Calculated properties

Formula & Symmetry & System & Method & Remark & Magnetic moment per atom [μB/atom] \\
\hline
FeRh$_{2}$Pd & P4/mmm & - & r²SCAN & - & 0.00 \\
Li$_{4}$Ca$_{3}$Si$_{2}$N$_{6}$ & C2/c & - & r2SCAN+rVV10 & - & 0.00 \\
LaFe$_{3}$Ge$_{2}$ & P6$_{3}$/mmc & spin-polarized, FM & GGA-PBEsol & - & 0.73 \\
FeTi$_{2}$TaO$_{8}$ & Cmmm & - & r2SCAN+U & - & 0.00 \\
Ba$_{2}$YPuO$_{6}$ & I4/m & - & r2SCAN+U & - & 0.00 \\
KCoTiO4 & I-4 & - & r2SCAN+U & - & 0.00 \\
KMn(CO$_{3}$)(PO$_{4}$) & P2$_{1}$ & - & r2SCAN+U & - & 0.00 \\
CdGeAsP & I2$_{1}$2$_{1}$2$_{1}$ & - & r²SCAN & - & 0.00 \\
RbMnPuS$_{3}$ & Cmcm & - & r2SCAN+rVV10 & - & 0.00 \\
C$_{4}$H$_{2}$N$_{2}$NiO$_{5}$S & P2$_{1}$ & - & r2SCAN+rVV10 & - & 0.00 \\
CaMg$_{2}$Cu$_{9}$ & P6$_{3}$/mmc & - & r²SCAN & - & 0.00 \\
YMg$_{14}$Zr & Pm & - & r²SCAN & - & 0.00 \\
KMnVF6 & P312 & (11-20) surface, 5.5 Å film & HSE & - & 0.78 \\
C6H16CoN10O8 & P-1 & +3.6% biaxial strain in the (001) plane & r2SCAN+D3(BJ) & - & 0.07 \\
Y5Co2In2 & P-1 & - & r²SCAN & - & 0.00 \\
NaLiCdTe$_{2}$ & P3m1 & - & r2SCAN+rVV10 & - & 0.00 \\
NaTlTe$_{2}$ & I$\bar{4}$2d & - & r2SCAN+rVV10 & - & 0.00 \\
Ba2GaHfO5F & I4mm & - & r²SCAN & - & 0.00 \\
Co2P2O7 & C2/m & - & optB88-vdW+U & - & 0.55 \\
Sr$_{6}$AgGa & I4/mmm & - & r²SCAN & - & 0.00 \\
V$_{6}$ZnAl & Amm2 & - & r²SCAN & - & 0.00 \\
YV6W & P21/m & - & r²SCAN & the magnetic order is undecided & 0.15 \\
Rb$_{2}$CdPb & Cmcm & - & HSE06+D3 & - & 0.00 \\
NaPrSeS & P4/mmm & - & r2SCAN+rVV10 & 4f moments left out & 0.00 \\
Tl$_{5}$Hg$_{2}$Te$_{5}$ & C2/m & - & r2SCAN+rVV10 & - & 0.00 \\
K$_{2}$MnGeF$_{6}$ & R$\bar{3}$ & +2% biaxial (0001) strain at constant perpendicular cell length & WC & - & 0.50 \\
CeAuSn & P63/mmc & - & r²SCAN & - & 0.00 \\
BaN & C2/m & - & r2SCAN+rVV10 & - & 0.00 \\
Y6Fe2In & Immm & - & r²SCAN & - & 0.23 \\
W3PtC2 & P-6m2 & - & r²SCAN & - & 0.00 \\
CaMnSbO6 & P-31c & - & r2SCAN+U & - & 0.22 \\
ReTeS & F-43m & - & r2SCAN+rVV10 & - & 0.00 \\